r2SCAN+rVV10 predicts that a neutral vacancy on the Se sublattice in Bi2Se [P-3m1] (Se-rich growth conditions, 2c site at fractional coordinates (0, 0, 0.36)) has an E_f (unrelaxed) of 1.29 eV. r2SCAN meta-GGA predicts that a neutral vacancy on the Ge sublattice in Ge11Si18As3 [P1] (under Ge-rich growth conditions, 1a site at x = 0.9, y = 0.32, z = 0.31) (remark: ends as As on Ge's site beside a vacancy of As) has an E_f (unrelaxed) of 2.56 eV.